Calculations on Na₂In(CO₃)(PO₄) in P2₁/m, no. 11 with r2SCAN yield an elastic constant (C46) of 1.4 GPa.